DFT results

When CrNi2Ga2 (space group P-3m1, No. 164) is calculated with r2SCAN, the calculated E_gap is 0.00 eV.